Simulation summary

DFT-r2SCAN gives La5Sn3Cl (P63/mcm) an energy above hull of 0.0 meV/atom, a cohesive energy of 4.64 eV/atom, a states at Fermi level of 0.42 per eV per atom, an unenhanced Sommerfeld coefficient of 8.91 mJ/(mol K²), a density of 6.40 g/cm³ and a formation energy with spin-orbit coupling of -1.230 eV/atom.